First-principles data

When Sr replacing Ag (SrAg) in AgCuHgGeS₄ in No. 82 is calculated with r²SCAN with HSE06 band edges, the (+1/0) charge transition level above the VBM is 1.03 eV and the (+1/0) charge transition level below the CBM is 0.01 eV. We ran DD-RSH-CAM on an O-site vacancy (VO) in La(CO₃)F in No. 189 (on the 3g position, fractional coordinates 0.42, 0, 0.5) (remark: The perfect crystal gains by a distortion that a defect or a carrier set off in another calculation, so it is probably unstable at 0 K, and these numbers are for the undistorted form) and found that its (+2/+1) charge transition level above the VBM is 4.21 eV, its (+2/+1) charge transition level below the CBM is 5.02 eV, its (+1/0) charge transition level above the VBM is 4.52 eV, its (+1/0) charge transition level below the CBM is 4.71 eV, its (0/-1) charge transition level above the VBM is 7.46 eV and its (0/-1) charge transition level below the CBM is 1.77 eV. We ran HSE06 on S replacing O (SO) in Ti₂O(PO₄)₂ in No. 2 (crystallographic site 2i, (x, y, z) = (0.13, 0.78, 0.98)) and found that its (+2/+1) charge transition level above the VBM is 1.58 eV, its (+2/+1) charge transition level below the CBM is 3.21 eV, its (+1/0) charge transition level above the VBM is 1.75 eV and its (+1/0) charge transition level below the CBM is 3.05 eV. We ran DD-RSH-CAM on an O-site vacancy (VO) in C₁₄H₈Cu₂N₆O in No. 15 and found that its (0/-1) charge transition level above the VBM is 2.39 eV and its (0/-1) charge transition level below the CBM is 1.29 eV. When O vacancy in LiNbAs2O7 in P1 (site 1a at 0.96 0.01 0.64) is calculated with r²SCAN with HSE06 band edges (remark: From another starting structure this defect rearranged the whole cell, so a lower form exists, its energies are upper limits, and its levels may be wrong), the (+2/0) charge transition level above the VBM is 1.91 eV, the (+2/0) charge transition level below the CBM is 2.38 eV, the (0/-2) charge transition level above the VBM is 2.84 eV and the (0/-2) charge transition level below the CBM is 1.45 eV. When the complex formed by Zr replacing Hf and interstitial H (Zr_Hf–Hᵢ) in monoclinic HfO₂ is calculated with HSE06, the (+1/-1) charge transition level above the VBM is 4.02 eV and the (+1/-1) charge transition level below the CBM is 1.67 eV. When N replacing O (NO) in MoTeO₆ in No. 148 is calculated with r²SCAN with HSE06 band edges, the (+3/+2) charge transition level above the VBM is 1.86 eV and the (+3/+2) charge transition level below the CBM is 1.01 eV. We ran DD-RSH-CAM on an O-site vacancy (VO) in Y₄Ga₂O₉ in No. 14 (4e site (0.32, 0.73, 0.39)) (remark: further charges may be stable) and found that its (+2/0) charge transition level above the VBM is 4.23 eV and its (+2/0) charge transition level below the CBM is 2.66 eV.